LaPdPtZn2 (space group Imm2, No. 44) was studied in r2SCAN, where its calculated band gap equals 0.0 eV.
Within r2SCAN, Cs2PtCl2Br2 (space group Pmm2, No. 25) (-3% equibiaxial strain in (001), other strain components zero) is found to have a static dielectric constant of 5.
CrICl2 (space group C2/m, No. 12) was studied in r2SCAN+U+rVV10, where its calculated least direct gap equals 1.91 eV and its calculated band gap with spin-orbit coupling equals 1.81 eV.
Within PBEsol, sphalerite ZnSe (+2.25% [110] uniaxial strain, lateral dimensions fixed) (remark: doubtful) is found to have a mean electronic relative permittivity of 7.515 and a long-wavelength refractive index (mean over directions) of 2.741. In experiments on unstrained ZnSe (F-43m), the electronic permittivity is 5.7. In experiments on unstrained ZnSe (cubic, F-43m), the refractive index is 2.6 (single crystal, at 633 nm).
V9Fe3Ga4 (space group Pm, No. 6) was studied in r2SCAN, where its mean Bader charge (V) equals 0.55 e, its mean Bader charge (Fe) equals -0.48 e and its mean Bader charge (Ga) equals -0.87 e.
A self-trapped hole in SrAl4O7 (space group C2/c) was studied in r2SCAN, where its trapping energy equals 0.90 eV, its level above valence band equals 2.41 eV and its distortion energy equals 1.51 eV.
Within r2SCAN, Ca2Pd3PtGa4 (space group P-4m2, No. 115) is found to have a states at the Fermi level of 0.50 per eV per atom.
CaNiAl3 (space group Pnma, No. 62) was studied in r2SCAN, where its reflectance (450 nm) equals 54 %, its reflectance (550 nm) equals 52 %, its reflectance (633 nm) equals 52 % and its reflectance (650 nm) equals 52 %.